Calculated properties

Task: estimate the r2SCAN meta-GGA result for LaPd5/AlP (001).
Answer: energy per unit interface area 0.02 J/m^2

Task: estimate the r2SCAN meta-GGA result for La3Mg3PtIn2 (P-62m, #189).
Answer: shear modulus 23.4 GPa, tensile modulus 61.1 GPa, Poisson ratio (ν) 0.31, theoretical density 6.23 g/cm³, B 53.1 GPa and AU 1.1

Q: What does r2SCAN meta-GGA give for K2Lu(CO3)(PO4) (P21/m, #11)?
A: The electron band mass is 0.60 m_0.

Q: What does r2SCAN meta-GGA give for La5Au3 (P63/mcm, #193)?
A: The resistivity–mean free path product along the worst axis is 31.6 ×10⁻¹⁶ Ω m².